Kurrol's salt (NaPO$_3$) [P2$_1$/c] by DFT-r2SCAN -> m$_h$* (∥ b) 4.0 mₑ, hole effective mass m$_h$* at 28° from the (100) normal 17 mₑ
Ni$_2$PdTe$_4$ [Fd$\bar{3}$m] by DFT-r2SCAN -> magnetic polarization J 0.030 T, spin polarization P at the Fermi energy 12 %
Al$_2$B [C2/m] by DFT-r2SCAN -> D$_{calc}$ 2.83 g cm⁻³, E$_{hull}$ (compound itself excluded from the hull) 49 meV/atom, cohesion energy 4.44 eV per atom, N(E$_F$) 0.26 per eV per atom
Ti$_2$AlC/InAlP$_2$(001) contact by DFT-r2SCAN -> interfacial energy σ -0.250 J/m^2
Ti$_6$VNi$_5$ [P2/m] by r2SCAN+SOC -> V orbital moment for magnetization along the a axis -0.015 μB, V orbital moment for magnetization along the b axis -0.016 μB
ScTe [P6$_3$/mmc] by r2SCAN+rVV10, for the best-conducting or the mean polarisation (remark: above a zero of ε1 at 2.07 eV that is too damped to count) -> lowest plasmon energy for the electric field along the most conductive direction or averaged over directions 16.64 eV
IrSe$_2$ [P4$_2$/mnm] by DFT-PBEsol -> density of states N(E) averaged over approximately E$_F$ ± 0.2 eV 1.101 states/eV per atom
In2Se5 [C2/m] by DFT-HSE06 -> calculated min. direct gap 1.77 eV
glassy Ta$_{0.94}$Si$_{0.06}$O$_{2.47}$ by r2SCAN with HSE06's shift (remark: a learned potential made the glass) -> calculated Tauc-plot optical bandgap 4.71 eV, index of refraction at 633 nm 2.059
Cs2LiPa2Se6 [C2/m] by r2SCAN+rVV10 -> electron density-of-states effective mass 9.7 mₑ, N$_c$ at 300 K 7.6e+20 cm⁻³, splitting between the lowest CB and the next like-spin CB 0.00 eV, energy of the opposite-spin conduction band minimum above the CBM 0.26 eV, effective mass (holes) 39 mₑ, density of states effective mass of holes 11 mₑ
VMoO$_5$ [P4/n], Te dopant on a Mo site, sublattice concentration 1/4 by DFT-PBEsol -> density of states N(E) averaged over approximately E$_F$ ± 0.4 eV 0.239 states/eV per atom, net spin magnetization integrated over the cell 0.000 μB, maximum spin magnetic moment on a single atom 0.000 μB
Mg$_2$Sn$_2$Bi [P2$_1$/m] by r2SCAN+rVV10 -> ⟨V$_{Bader}$⟩(Mg) 7.6 Å³, ⟨V$_{Bader}$⟩(Sn) 37.6 Å³, ⟨V$_{Bader}$⟩(Bi) 40.7 Å³
BiOCl(001) [P4/nmm]/KTaO$_3$(100) [Pm$\bar{3}$m] by r2SCAN+rVV10 with HSE06 band edges -> valence band offset (BiOCl relative to KTaO$_3$) -2.51 eV, conduction band offset (BiOCl relative to KTaO$_3$) -2.57 eV
YAlPAs [Cc] by PET-OMat-S (machine-learned potential) -> minimum optical phonon frequency ω$_{min}$ at the Γ point (imaginary modes negative) 82.51 cm⁻¹
BSe [R-3m], at 300 K by r2SCAN+rVV10 -> third-order anharmonic force in classically sampled thermal configurations as a percent of the harmonic force 12, four-phonon share of heat-carrying phonon scattering in per cent 3, percentage contribution of tunneling to thermal conductivity 0.00
Mg3BiN [P63/mmc] by DFT-r2SCAN -> calculated energy gap 0.00 eV
BaSr$_2$CaAg [P4/mmm] by DFT-r2SCAN -> Ba atomic magnetic moment μ(Ba) 0.10 μB
Sr3In3Al [C2/m] by DFT-r2SCAN -> stiffness coefficient c$_{11}$ 59.8 GPa, stiffness coefficient c$_{12}$ 26.6 GPa, stiffness coefficient c$_{13}$ 15.6 GPa, stiffness coefficient c$_{22}$ 41.4 GPa, stiffness coefficient c$_{23}$ 32.4 GPa, stiffness coefficient c$_{33}$ 58.2 GPa
Ba$_3$TeSe$_2$ [Immm] by r2SCAN+SOC -> SO split-off energy 0.60 eV, spin-orbit-induced spin splitting in the valence band 0.00 meV, α (VB spin splitting) 0.00 eV Å, conduction-band spin splitting 0.00 meV, spin-splitting parameter α of the conduction band 0.00 eV Å
NaIn$_4$I$_5$ [I4/m] by r2SCAN+rVV10 -> modulus of the indium nuclear quadrupole coupling e²Qq/h 15.6 MHz, In NQR frequency ν$_{NQR}$ (highest line) 2.50 MHz
HfRhPdGa [I$\bar{4}$m2] by DFT-r2SCAN -> average net Bader charge per Hf atom 1.71 e, average net Bader charge per Rh atom -0.99 e, average net Bader charge per Pd atom -0.82 e, average net Bader charge per Ga atom 0.10 e
B2 RhGa [Pm-3m] by DFT-r2SCAN -> 400–700 nm absorption cross section per volume of a sphere in water in the small-particle limit 15 μm²/μm³, 700–1350 nm absorption cross section per volume of a sphere in water in the small-particle limit 7.7 μm²/μm³
Na$_2$TlPuBr$_6$ [R3] by r2SCAN+U -> magnitude of the spin contribution to the plutonium magnetic moment in the presence of SOC 4.65 μB, net μ$_{spin}$ (SOC) 4.86 μB per formula unit
LiIn$_3$As$_2$Te$_2$ [P$\bar{4}$m2] by PET-OMat-S (machine-learned potential) -> Hill-averaged shear modulus G$_H$ 16.09 GPa, Hill Young's modulus E$_H$ 41.47 GPa, single-crystal elastic constant C11 64.25 GPa, single-crystal elastic constant C12 13.34 GPa, single-crystal elastic constant C13 23.86 GPa, single-crystal elastic constant C33 44.99 GPa